At the r2SCAN, harmonic, at constant volume level, LuGaO3 in P63cm, No. 185 shows a lattice specific heat at 298 K in the harmonic approximation (r2SCAN) of 96.5 J/(mol K).
At the r2SCAN+rVV10, harmonic, at constant volume level, In6WO12 in R-3, No. 148 shows a lattice specific heat at 298 K in the harmonic approximation (r2SCAN) of 370 J/(mol K).
At the r2SCAN, harmonic, at constant volume level, Cu2Te3 in Pmma (element: Cu) shows a lattice specific heat at 298 K in the harmonic approximation (r2SCAN) of 121.5 J/(mol K).
At the r2SCAN, harmonic, at constant volume level, Cu2ZnSiSe2S2 in C2 (element: Zn) shows a lattice specific heat at 298 K in the harmonic approximation (r2SCAN) of 180.0 J/(mol K).